Computed values

Formula	Symmetry	Theory	Result
SrNiIO6	C2	r²SCAN	average Bader volume per Sr atom 17.6 Å^3; average Bader volume per Ni atom 7.6 Å^3; average Bader volume per I atom 8.6 Å^3; average Bader volume per O atom 14.5 Å^3
BaGa<sub>3</sub>In<sub>4</sub>	P4/mmm	r²SCAN	average Bader volume per Ba atom 28.2 Å^3; average Bader volume per In atom 26.6 Å^3; average Bader volume per Ga atom 23.4 Å^3
Mg<sub>5</sub>Zr	P4/mmm	r²SCAN	average Bader volume per Mg atom 18.9 Å^3; average Bader volume per Zr atom 39.4 Å^3
C14H14CdN2O5	P-1	r2SCAN+rVV10	average Bader volume per N atom 14.0 Å^3; average Bader volume per H atom 5.5 Å^3; average Bader volume per Cd atom 15.9 Å^3; average Bader volume per C atom 9.2 Å^3; average Bader volume per O atom 16.7 Å^3
CaCo2B2	I4/mmm	r²SCAN	average Bader volume per Ca atom 12.9 Å^3; average Bader volume per Co atom 12.2 Å^3; average Bader volume per B atom 12.3 Å^3
Ag<sub>3</sub>Cl<sub>8</sub>Os	C222	r2SCAN+rVV10	average Bader volume per Ag atom 18.9 Å^3; average Bader volume per Os atom 13.3 Å^3; average Bader volume per Cl atom 27.5 Å^3
Cl<sub>6</sub>InPuV	P-31c	r2SCAN+U	average Bader volume per In atom 33.1 Å^3; average Bader volume per Pu atom 20.7 Å^3; average Bader volume per V atom 11.5 Å^3; average Bader volume per Cl atom 33.4 Å^3
Ta4Au2CN	P-3m1	r²SCAN	average Bader volume per Ta atom 13.0 Å^3; average Bader volume per Au atom 22.1 Å^3; average Bader volume per C atom 11.2 Å^3; average Bader volume per N atom 9.9 Å^3
Al<sub>4</sub>RuSc<sub>5</sub>	P4/mmm	r²SCAN	average Bader volume per Sc atom 11.9 Å^3; average Bader volume per Ru atom 25.3 Å^3; average Bader volume per Al atom 25.3 Å^3
Ca<sub>2</sub>Cl<sub>6</sub>Cs<sub>3</sub>	I4/mmm	r2SCAN+rVV10	average Bader volume per Cs atom 39.0 Å^3; average Bader volume per Ca atom 21.8 Å^3; average Bader volume per Cl atom 35.1 Å^3
C22H25NO5S	P1	r2SCAN+rVV10	average Bader volume per C atom 9.4 Å^3; average Bader volume per H atom 6.5 Å^3; average Bader volume per O atom 15.2 Å^3; average Bader volume per N atom 12.9 Å^3; average Bader volume per S atom 26.1 Å^3
CrMoO<sub>6</sub>Sr<sub>2</sub>	P2<sub>1</sub>/c	r2SCAN+U	average Bader volume per Sr atom 15.5 Å^3; average Bader volume per Cr atom 7.4 Å^3; average Bader volume per Mo atom 9.0 Å^3; average Bader volume per O atom 12.2 Å^3
Zr2Mo4C3As3	C2/c	r²SCAN	average Bader volume per Zr atom 12.1 Å^3; average Bader volume per Mo atom 13.2 Å^3; average Bader volume per C atom 11.2 Å^3; average Bader volume per As atom 20.2 Å^3
B<sub>6</sub>Ce<sub>5</sub>Mn<sub>2</sub>	R-3m	r²SCAN	average Bader volume per Ce atom 25.4 Å^3; average Bader volume per Mn atom 14.7 Å^3; average Bader volume per B atom 8.5 Å^3
Na3Pu2VSe6	C2/m	r²SCAN	average Bader volume per Na atom 9.7 Å^3; average Bader volume per Pu atom 20.8 Å^3; average Bader volume per V atom 12.4 Å^3; average Bader volume per Se atom 35.8 Å^3
K<sub>2</sub>O<sub>10</sub>Si<sub>4</sub>Zn	P2<sub>1</sub>2<sub>1</sub>2<sub>1</sub>	r²SCAN	average Bader volume per K atom 21.3 Å^3; average Bader volume per Zn atom 11.2 Å^3; average Bader volume per Si atom 2.8 Å^3; average Bader volume per O atom 18.1 Å^3
ZnMnIrO6	P-31c	r2SCAN+U	average Bader volume per Zn atom 8.9 Å^3; average Bader volume per Mn atom 6.5 Å^3; average Bader volume per Ir atom 10.6 Å^3; average Bader volume per O atom 11.3 Å^3
C<sub>10</sub>H<sub>20</sub>CuN<sub>2</sub>O<sub>4</sub>	P1	r2SCAN+rVV10	average Bader volume per N atom 11.7 Å^3; average Bader volume per H atom 5.8 Å^3; average Bader volume per Cu atom 10.4 Å^3; average Bader volume per C atom 7.5 Å^3; average Bader volume per O atom 14.7 Å^3
C<sub>18</sub>H<sub>14</sub>F<sub>6</sub>N<sub>2</sub>	P2<sub>1</sub>/c	r2SCAN+rVV10	average Bader volume per C atom 9.4 Å^3; average Bader volume per H atom 6.6 Å^3; average Bader volume per N atom 14.7 Å^3; average Bader volume per F atom 15.4 Å^3
vacancy-ordered double perovskite rubidium hexachloropalladate	-	r2SCAN+rVV10	average Bader volume per Rb atom 26.0 Å^3; average Bader volume per Pd atom 12.5 Å^3; average Bader volume per Cl atom 28.3 Å^3
Cr<sub>2</sub>Pt<sub>9</sub>Sb	P4/mmm	r²SCAN	average Bader volume per Cr atom 9.5 Å^3; average Bader volume per Pt atom 16.8 Å^3; average Bader volume per Sb atom 14.9 Å^3
CuSrTe<sub>3</sub>Y	Cmcm	r2SCAN+rVV10	average Bader volume per Sr atom 20.4 Å^3; average Bader volume per Y atom 15.9 Å^3; average Bader volume per Cu atom 16.2 Å^3; average Bader volume per Te atom 41.2 Å^3
Bi<sub>3</sub>Cl<sub>2</sub>NaO<sub>4</sub>	Amm2	r²SCAN	average Bader volume per Na atom 9.1 Å^3; average Bader volume per Bi atom 20.0 Å^3; average Bader volume per O atom 13.8 Å^3; average Bader volume per Cl atom 30.6 Å^3
Ag2H2P2O7	Fddd	r²SCAN	average Bader volume per Ag atom 19.1 Å^3; average Bader volume per H atom 1.1 Å^3; average Bader volume per P atom 2.9 Å^3; average Bader volume per O atom 14.7 Å^3
CrIn<sub>2</sub>Zr<sub>6</sub>	P-62m	r²SCAN	average Bader volume per Zr atom 19.6 Å^3; average Bader volume per Cr atom 23.1 Å^3; average Bader volume per In atom 29.9 Å^3
Mn2PdAu2	C2/m	r²SCAN	average Bader volume per Mn atom 11.4 Å^3; average Bader volume per Pd atom 17.2 Å^3; average Bader volume per Au atom 19.8 Å^3
As<sub>4</sub>Hf<sub>2</sub>Ni<sub>3</sub>PdTi	Pm	r²SCAN	average Bader volume per Hf atom 13.4 Å^3; average Bader volume per Ti atom 10.4 Å^3; average Bader volume per Ni atom 13.0 Å^3; average Bader volume per Pd atom 18.0 Å^3; average Bader volume per As atom 20.3 Å^3
La2GaTe	P4/mmm	r2SCAN+rVV10	average Bader volume per La atom 25.7 Å^3; average Bader volume per Ga atom 37.5 Å^3; average Bader volume per Te atom 40.8 Å^3
C<sub>16</sub>H<sub>16</sub>N<sub>4</sub>OS	P-1	r2SCAN+rVV10	average Bader volume per C atom 9.6 Å^3; average Bader volume per H atom 6.2 Å^3; average Bader volume per O atom 14.5 Å^3; average Bader volume per N atom 14.7 Å^3; average Bader volume per S atom 31.4 Å^3
Ga<sub>3</sub>Ge	Fm-3m	r²SCAN	average Bader volume per Ga atom 17.7 Å^3; average Bader volume per Ge atom 20.3 Å^3
AgAuBaGa<sub>2</sub>	Imm2	r²SCAN	average Bader volume per Ba atom 26.0 Å^3; average Bader volume per Ag atom 22.0 Å^3; average Bader volume per Au atom 27.7 Å^3; average Bader volume per Ga atom 20.2 Å^3
EuSnF7	P21/c	r²SCAN	average Bader volume per Eu atom 14.3 Å^3; average Bader volume per Sn atom 9.2 Å^3; average Bader volume per F atom 15.4 Å^3